compound, symmetry, theory, remark, result
alpha-potassium bifluoride, -, PBE+D3, -, unit cell volume (16 atoms) 219.7 Å³
LaYAl6, R3m, r2SCAN meta-GGA, -, cell volume (hexagonal axes) 1499 Å³; number of atoms in the cell 72
MgLa3O, "Pm-3m, cubic", r2SCAN meta-GGA, -, unit cell volume 134.4 Å³; number of atoms in the cell 5; volume per atom 26.89 Å³
Ca2ZnTe3, P-3m1, DFT (PBEsol), -, cell volume V 169.9 Å³; number of atoms in the cell 6
Ta2WZn, Fm-3m, r2SCAN meta-GGA, -, unit-cell volume (Z = 4) 264.3 Å³; volume per atom 16.52 Å³
NbN (niobium nitride), "P-62m, hexagonal", r2SCAN meta-GGA, -, cell volume V 68.76 Å³; number of atoms in the cell 6; volume per atom 11.46 Å³
LiCaC2N, "Cm, monoclinic", r²SCAN+rVV10, -, unit-cell volume 123.5 Å³; number of atoms in the cell 10
FeCo3S4, "I-42m, tetragonal", r²SCAN+D3(BJ), doubtful, unit-cell volume 270.9 Å³; number of formula units Z 2
LiZnN (lithium zinc nitride), "F-43m, cubic", r2SCAN meta-GGA, -, unit-cell volume 115.4 Å³; number of formula units Z 4
Y2RhCuAl4, Amm2, r2SCAN meta-GGA, -, unit cell volume 296.2 Å³; number of atoms in the cell 16; volume per atom 18.51 Å³
HfSn3S7Se, "Pm, monoclinic", PBE+D3(BJ), -, cell volume (12 atoms) 273.6 Å³; volume per atom 22.80 Å³
RhIrB2, "P-6m2, hexagonal", r2SCAN meta-GGA, -, cell volume 42.28 Å³; number of atoms in the cell 4